Computed values

Mn2Fe2Al7 (space group C2/m) was studied in r2SCAN (remark: another spin order may be lower), where its total spin moment equals 8.81 μB per formula unit.
RaPd2Sn (space group Pmmn) was studied in r2SCAN, where its total spin moment equals 0.00 μB per formula unit.